Calculated properties

With HSE06 with spin–orbit coupling, we obtain for the junction between Ga₀.₅Al₀.₅N and Ga₀.₈₇₅Al₀.₁₂₅N, coherently strained to (0001)-oriented GaN a conduction-band edge of the second layer above that of the first layer of -0.425 eV, a computed E_g(first layer) of 4.121 eV and a computed E_g(second layer) of 3.466 eV.
Calculations on the junction between Cd₀.₃₇₅Hg₀.₆₂₅Te and Mg₀.₄₃₇₅Hg₀.₅₆₂₅Te, coherently strained to (001)-oriented CdTe with HSE06 with spin–orbit coupling yield a conduction-band edge of the second layer above that of the first layer of 0.469 eV, a valence-band edge of the first layer above that of the second layer of 0.290 eV, a computed E_g(first layer) of 0.210 eV and a computed E_g(second layer) of 0.968 eV.
Calculations on GaAs0.875P0.125/GaAs on GaAs(001) with HSE06 with spin–orbit coupling yield a conduction-band edge of the second layer above that of the first layer of -0.064 eV, a valence-band edge of the first layer above that of the second layer of -0.032 eV, a computed E_g(first layer) of 1.401 eV and a computed E_g(second layer) of 1.304 eV.
With a dielectric-dependent hybrid with spin–orbit coupling, we obtain for the junction between β-Al₁.₂₅In₀.₂₅Ga₀.₅O₃ and β-Ga₂O₃, coherently strained to (2̄01)-oriented β-Al₁.₂₅In₀.₂₅Ga₀.₅O₃ a conduction-band edge of the second layer above that of the first layer of -0.765 eV, a computed E_g(first layer) of 6.013 eV and a computed E_g(second layer) of 5.153 eV.
With a dielectric-dependent hybrid with spin–orbit coupling, we obtain for Ba0.5Sr0.5TiO3/SrSnO3 on SrSnO3(001) (remark: this method failed a lab check: barrier for electrons) a conduction-band edge of the second layer above that of the first layer of 0.106 eV.
Calculations on InAs0.8125P0.1875/InAs on InAs(001) with HSE06 with spin–orbit coupling yield a conduction-band edge of the second layer above that of the first layer of -0.083 eV, a valence-band edge of the first layer above that of the second layer of -0.046 eV, a computed E_g(first layer) of 0.429 eV and a computed E_g(second layer) of 0.300 eV.
Calculations on In0.125Al0.875P/Al0.4375Ga0.5625P on GaP(001) with HSE06 with spin–orbit coupling yield a conduction-band edge of the second layer above that of the first layer of 0.289 eV, a valence-band edge of the first layer above that of the second layer of -0.167 eV, a computed E_g(first layer) of 2.093 eV and a computed E_g(second layer) of 2.216 eV.
With HSE06 with spin–orbit coupling, we obtain for the junction between InAs and Ga₀.₃₁₂₅In₀.₆₈₇₅As, coherently strained to (001)-oriented InAs a conduction-band edge of the second layer above that of the first layer of 0.009 eV, a valence-band edge of the first layer above that of the second layer of -0.104 eV, a computed E_g(first layer) of 0.300 eV and a computed E_g(second layer) of 0.205 eV.
With a dielectric-dependent hybrid with spin–orbit coupling, we obtain for Y0.5Bi0.5InO3/LaScO3 on LaScO3(001) (remark: this method failed a lab check: barrier for electrons) a conduction-band edge of the second layer above that of the first layer of 1.318 eV.
With HSE06 with spin–orbit coupling, we obtain for GaAs0.75P0.25/AlAs0.5625P0.4375 on GaP(110) a conduction-band edge of the second layer above that of the first layer of -0.422 eV, a valence-band edge of the first layer above that of the second layer of 0.710 eV, a computed E_g(first layer) of 1.376 eV and a computed E_g(second layer) of 1.664 eV.
With HSE06 with spin–orbit coupling, we obtain for the junction between GaSb₀.₈₇₅As₀.₁₂₅ and Al₀.₃₁₂₅Ga₀.₆₈₇₅As₀.₁₂₅Sb₀.₈₇₅, coherently strained to (001)-oriented InAs a conduction-band edge of the second layer above that of the first layer of 0.274 eV, a valence-band edge of the first layer above that of the second layer of 0.156 eV, a computed E_g(first layer) of 0.487 eV and a computed E_g(second layer) of 0.918 eV.
Calculations on InAs0.125P0.875/In0.4375Al0.5625As on InP(001) with HSE06 with spin–orbit coupling yield a conduction-band edge of the second layer above that of the first layer of 0.366 eV, a valence-band edge of the first layer above that of the second layer of -0.073 eV, a computed E_g(first layer) of 1.234 eV and a computed E_g(second layer) of 1.528 eV.
With HSE06 with spin–orbit coupling, we obtain for In0.25Al0.75P/In0.5Ga0.5P on GaAs(001) a conduction-band edge of the second layer above that of the first layer of 0.228 eV, a valence-band edge of the first layer above that of the second layer of -0.337 eV, a computed E_g(first layer) of 2.049 eV and a computed E_g(second layer) of 1.940 eV.
Calculations on the junction between SrTi₀.₇₅Sn₀.₂₅O₃ and LaAlO₃, coherently strained to (001)-oriented La₀.₅Y₀.₅Al₀.₅Sc₀.₅O₃ with a dielectric-dependent hybrid with spin–orbit coupling (remark: this method failed a lab check: barrier for electrons) yield a conduction-band edge of the second layer above that of the first layer of 1.69 eV.
Calculations on the junction between In₀.₉₃₇₅Al₀.₀₆₂₅As₀.₅₆₂₅P₀.₄₃₇₅ and In₀.₄₃₇₅Ga₀.₅₆₂₅As₀.₈₁₂₅P₀.₁₈₇₅, coherently strained to (001)-oriented InP with HSE06 with spin–orbit coupling yield a conduction-band edge of the second layer above that of the first layer of -0.023 eV, a valence-band edge of the first layer above that of the second layer of -0.114 eV, a computed E_g(first layer) of 0.893 eV and a computed E_g(second layer) of 0.755 eV.
Calculations on the junction between In₀.₇₅Ga₀.₂₅P₀.₈₇₅Sb₀.₁₂₅ and Al₀.₁₈₇₅In₀.₈₁₂₅P, coherently strained to (001)-oriented InP with HSE06 with spin–orbit coupling yield a conduction-band edge of the second layer above that of the first layer of 0.246 eV, a valence-band edge of the first layer above that of the second layer of 0.371 eV, a computed E_g(first layer) of 1.06 eV and a computed E_g(second layer) of 1.68 eV.